DFT-r2SCAN gives Mg3Ni8Zr (No. 160) a formation energy relative to the convex hull of 4 meV atom⁻¹, an energy of cohesion of 4.27 eV per atom, a DOS at the Fermi level of 0.73 per eV per atom, a bare electronic specific heat coefficient γ of 20.6 mJ/(mol K²) and a crystallographic density Dx of 6.76 g/cm^3.